When MgNi5P (space group P4/mmm) is calculated with r²SCAN, the Bader volume averaged over Mg sites is 4.8 Å³, the Bader volume averaged over Ni sites is 12.9 Å³ and the Bader volume averaged over P sites is 12.3 Å³.
We ran r²SCAN on YCuGa (space group P-6m2, hexagonal) and found that its Vzz(Y) is -2.33 ×10²¹ V/m², its ηQ(Y) is 0.00, its Vzz(Cu) is 7.68 ×10²¹ V/m², its ηQ(Cu) is 0.00, its absolute value of eQV_zz/h at the copper nucleus is 40.9 MHz and its highest NQR transition frequency for Cu is 20.4 MHz.
We ran HSE on NiAsO2 (space group R-3m, rhombohedral) and found that its largest absolute integrated magnetization in any Ni atomic sphere is 1.65 μB.
When Pm-3m VIr3(110) on Pnma Ca3SiO(001) is calculated with r2SCAN+rVV10 (remark: this method failed a lab check: work of separation), the interface separation energy is 2.71 J/m^2.
When a vacancy of La next to a vacancy of O in hexagonal La2O3 (space group P-3m1) is calculated with HSE (remark: the host may rearrange around v_La–v_O(+2); a lower state of v_La–v_O(+2) may be missing; the host may rearrange around v_La(0)), the binding energy of the complex (positive means attraction) for Va_La⁰ + Va_O⁺² -> (Va_La–Va_O)⁺² is 0.92 eV.
We ran r²SCAN on LaZn (space group Cmcm) and found that its Vzz(Zn) is 5.56 ×10²¹ V/m², its ηQ(Zn) is 0.03, its absolute value of eQV_zz/h at the zinc nucleus is 16.4 MHz and its highest NQR transition frequency for Zn is 4.92 MHz.
When Mg2Pb3S5 (space group R-3m, rhombohedral) is calculated with r2SCAN+SOC, the mean atomic volume is 22.9 Å^3/atom.
When Zr on Sc's site in MgScGaO4 (space group Imma) is calculated with r2SCAN with HSE06 band edges (remark: further charges may be stable), the emission bandwidth at 300 K for hole capture by a center of charge 0 is 0.62 eV.
We ran HSE on an Al-on-Ge antisite defect in half-Heusler LiAlGe and found that its charge-state transition level (0/−1) referenced to the VBM is 0.02 eV and its charge-state transition level (0/−1) under the CBM is 0.40 eV.
We ran HSE on LaAs2P3 (space group P21/m, monoclinic) and found that its calculated band gap is 0.09 eV.
We ran Boltzmann equation in the hybrid HSE06, with P's mass set to 57 on Sc2GaP (space group Cmcm) (temperature: 300, mass of: P, mass: 57.0) (remark: without scattering by electrons; metallic, and in good metals electrons carry most of the heat; the lattice part leaves out scattering by electrons, so may be too high) and found that its b-axis lattice thermal conductivity κ_lat at 300 K with mass substitution on one element (HSE06, phonon BTE) is 5.30 W/m-K and its c-axis κL at 300 K (HSE06, phonon BTE, one element's mass modified) is 17.99 W/m-K.
We ran r2SCAN+rVV10 on TaS3 (space group P21/m) (at 300 K) and found that its lattice contribution to the thermal conductivity along a within one grain of size 100 nm is 1.3 W/m-K, its b-axis lattice thermal conductivity of a single 100 nm grain is 6.6 W/m-K and its κL along c in a single 100 nm grain is 1.3 W/m-K.